At the r2SCANh level, tin disulfide in Fd-3m, No. 227 shows a magnetic moment of 0.00 μB per formula unit.

At the r2SCAN+rVV10 level, CsPbP in P63mc shows a total spin moment of 0.00 μB per formula unit.

According to optB88-vdW, BaNbMnBi2 in I-4m2, No. 119 (remark: another spin order may be lower) has a total spin moment per formula unit of 1.90 μB.

According to r2SCAN+rVV10, Ta3MoS8 in P63/mmc (remark: the magnetic order is undecided) has a total magnetic moment of 0.99 μB per formula unit.